First-principles data

Formula; Functional; Remark; Seebeck coefficient at zero doping and T = 300 K [uV/K]; Seebeck coefficient at zero doping and T = 600 K [uV/K]; Seebeck coefficient at zero doping and T = 900 K [uV/K]
wurtzite-stannite CZTS; r²SCAN with spin–orbit coupling; The undoped crystal's own electrons and holes change the coefficient by 10 μV/K or more up to 10¹⁹ per cm³ at 600 K and up to 10²⁰ at 900 K, and the second set's often at heavier doping and lower temperature too. Those values, of which some even have their sign reversed, hang on the gap, and on giving electrons and holes the same relaxation time. r2SCAN usually makes a gap too narrow. HSE06 gives these bands a gap of 1.22 eV; -473; -252; -172